First-principles data

Within vdW-DF3-opt2, Cs6SCl (C2/m) is found to have a total magnetic moment of 0.00 μB per formula unit. Within DFT (r2SCAN), CoGe2 (cobalt digermanide) (I4/mcm) is found to have a total magnetic moment of 0.00 μB per formula unit. Ag3CuF6 (P-1) was studied in r2SCAN+rVV10, where its total magnetic moment equals 0.00 μB per formula unit. Within DFT (r2SCAN), Rb2PaF7 (C2/c) is found to have a total magnetic moment of 0.00 μB per formula unit. Within DFT (r2SCAN), ZnCo3Te4O12 (P-1) (remark: not the ground state) is found to have a total magnetic moment of 9.0 μB per formula unit. FeMoO4 (ferrous molybdate) (P-1) was studied in r2SCAN+U, where its total magnetic moment equals 0.00 μB per formula unit. Within DFT (r2SCAN), EuSe2 (europium diselenide) (Immm) (remark: another spin order may be lower) is found to have a total magnetic moment of 6.00 μB per formula unit. Within DFT (PBE), HfNbRu2O8 (C2/m) (remark: another spin order may be lower) is found to have a total magnetic moment of 1.86 μB per formula unit.